According to r2SCAN meta-GGA, LaAsO (I41/amd) has a magnetic moment of 0.00 μB per formula unit.
At the GGA-PBEsol level, cadmium niobate (Cd2Nb2O7) (Ima2, orthorhombic) shows a magnetic moment of 0.00 μB/formula unit.
At the HSE06 hybrid DFT level, BaCu2O4 (Cmmm) shows a total magnetic moment of 0.00 μB per formula unit.
At the GGA-PBEsol level, intermetallic RuFe (Pm-3m, cubic) (remark: other calculations of this phase find no net moment) shows a magnetic moment per formula unit of 2.80 μB.
At the r2SCAN+U level, Mn2Si(P2O7)2 (C2/c, monoclinic) shows a total spin moment of 0.00 μB/formula unit.
At the r2SCAN+rVV10 level, rubidium barium hydride (Rb2BaH4) (I-42d, tetragonal) shows a magnetic moment of 0.00 μB/formula unit.
At the r2SCAN+rVV10 level, intermetallic Li6Mg (R-3, rhombohedral) shows a net magnetic moment per formula unit of 0.00 μB.
At the r2SCAN meta-GGA level, cerium iron cobalt germanide (CeFeCoGe2) (I-4m2, tetragonal) shows a total spin moment of 0.00 μB/formula unit.
At the r2SCAN meta-GGA level, Mn2Ni4InSn (P4mm) shows a total spin moment per formula unit of 9.29 μB.
At the r2SCAN+U+rVV10 level, Rb2ZnMnCl6 (Fm-3m) shows a magnetic moment of 0.00 μB/formula unit.
At the AM05 level, Ba2Mn2Sb2O (P63/mmc, hexagonal) (remark: other calculations of this phase find no net moment) shows a total spin moment of 9.56 μB/formula unit.
At the GGA-PBEsol level, Co6PtGe4 (P3m1) (remark: another spin order may be lower) shows a net moment of 3.56 μB per formula unit.
At the r2SCAN+U level, silver cobalt iridium oxide (AgCoIrO6) (P-31c, trigonal) shows a total spin moment per formula unit of 0.00 μB.
At the r2SCAN meta-GGA level, dizinc titanate (Zn2TiO4) (Cc, monoclinic) shows a total spin moment of 0.00 μB/formula unit.
At the GGA-PBE level, MoW6Co (P-6m2) (remark: another spin order may be lower) shows a total magnetic moment of 0.97 μB per formula unit.
According to r2SCAN meta-GGA, manganese iron sulfide (MnFeS2) (P-42c, tetragonal) has a magnetic moment of 1.0 μB/formula unit.